Computed values

- UY2O6 (Immm, No. 71): r2SCAN+D4 volume of the conventional unit cell (Z = 2) 223.2 Å³, volume per atom 12.40 Å³
- AlCuPtNi (F-43m, No. 216): PET-OMat-S (machine-learned potential) conventional cell volume 209.3 Å³, number of atoms in the cell 16
- Ir2CsSbAs (P4/nmm, No. 129): r2SCAN volume of the conventional unit cell (Z = 2) 260.5 Å³
- NaRbO (F-43m, No. 216): HSE06 unit-cell volume 248.3 Å³, number of formula units Z 4, volume per atom 20.69 Å³
- TiHfSr2O6 (P4/mmm, No. 123): PBEsol cell volume 127.8 Å³, number of formula units Z 1, volume per atom 12.78 Å³
- W5Ta (C2/m, No. 12): PET-OMAD-S (machine-learned potential) unit-cell volume (12 atoms) 191.8 Å³
- PdRuHf2 (P4/mmm, No. 123): r2SCAN cell volume (Z = 1) 69.92 Å³
- Pb3TaS2 (P-6m2): r2SCAN+rVV10 unit cell volume (Z = 1) 146.5 Å³
- CoRh3 (P63/mmc): r2SCAN unit cell volume (Z = 2) 105.8 Å³
- Ru2SrO6 (P-31m, No. 162): r2SCAN volume of the conventional unit cell 122.9 Å³, number of atoms in the cell 9
- Sn3Pt4GeSe4 (P1, No. 1): PET-OMat-S (machine-learned potential) unit-cell volume 250.3 Å³, number of formula units Z 1
- Hf3MgN (Pm-3m, No. 221): r2SCANh unit cell volume (Z = 1) 88.15 Å³, volume per atom 17.63 Å³